compound	space group	theory	result
LaInTe	P4/nmm, No. 129	PBEsol	bulk modulus 53 GPa
(211)-oriented filled beta-Mn-type Mo3Pd2N surface	-	r²SCAN	work function 4.24 eV
CoAuSe2	P21/m, No. 11	r²SCAN	states at the Fermi level per eV per atom of its element (Co 3d) 0.066; states at the Fermi level per eV per atom of its element (Au 5d) 0.010; states at the Fermi level per eV per atom of its element (Se 4p) 0.044
CuAu(101)/LaScO3(100)	-	r²SCAN+rVV10 with HSE06 band edges	electron barrier 2.85 eV